Simulation summary

Compound & Space group & Theory & Result \\
\hline
C13H15NO4S & P21 & r²SCAN+rVV10 & mean Bader basin volume (C) 9.1 Å³; mean Bader basin volume (H) 6.1 Å³; mean Bader basin volume (O) 14.6 Å³; mean Bader basin volume (N) 13.0 Å³; mean Bader basin volume (S) 31.7 Å³ \\
NbCoIr & P63/mmc & DFT-r2SCAN & mean Bader basin volume (Nb) 11.9 Å³; mean Bader basin volume (Co) 11.6 Å³; mean Bader basin volume (Ir) 18.3 Å³ \\
Hf3Pt5 & P4/mmm & DFT-r2SCAN & mean Bader basin volume (Hf) 12.1 Å³; mean Bader basin volume (Pt) 20.6 Å³ \\
LaPdAgSn2 & P4/nmm, no. 129 & DFT-r2SCAN & mean Bader basin volume (La) 24.2 Å³; mean Bader basin volume (Pd) 23.0 Å³; mean Bader basin volume (Ag) 22.4 Å³; mean Bader basin volume (Sn) 24.1 Å³ \\
PdSeO3 & C2/m & r²SCAN+rVV10 & mean Bader basin volume (Pd) 17.6 Å³; mean Bader basin volume (Se) 15.4 Å³; mean Bader basin volume (O) 13.2 Å³ \\
YGe2NbO8 & I-4m2, no. 119 & DFT-r2SCAN & mean Bader basin volume (Y) 11.2 Å³; mean Bader basin volume (Ge) 8.0 Å³; mean Bader basin volume (Nb) 9.0 Å³; mean Bader basin volume (O) 13.3 Å³ \\
Ni2Cu2Zn & C2/m, no. 12 & DFT-r2SCAN & mean Bader basin volume (Ni) 11.5 Å³; mean Bader basin volume (Cu) 11.2 Å³; mean Bader basin volume (Zn) 10.9 Å³ \\
La3P2Te & Immm & r²SCAN+rVV10 & mean Bader basin volume (La) 23.1 Å³; mean Bader basin volume (P) 34.0 Å³; mean Bader basin volume (Te) 40.1 Å³ \\